P21 HfZrO4(001) [ferroelectric hafnia (100)] on Fm-3m K2Pt(110) was studied in r2SCAN+rVV10, where its work of separation equals 1.05 J/m², its shortest interfacial contact distance equals 2.55 Å and its interface dipole potential equals 2.33 eV.
a film of orthorhombic SnS(100) on monoclinic Sb2AsS2(20-1) was studied in r2SCAN+rVV10, where its work of separation equals 0.45 J/m², its shortest interfacial contact distance equals 3.42 Å and its interface dipole potential equals -0.01 eV.
a film of monoclinic TaSb2(20-1) on hexagonal WC(10-10) was studied in r2SCAN+rVV10, where its work of separation equals 2.20 J/m², its shortest interfacial contact distance equals 2.12 Å and its Φ(TaSb2) − Φ(WC) equals -0.60 eV.
Within r2SCAN+rVV10, a film of tetragonal AgAlSe2(101) on chalcopyrite CuAlTe2(110) is found to have a work of separation of 0.362 J/m², a shortest interfacial contact distance of 2.42 Å and an interface dipole potential of 0.118 eV.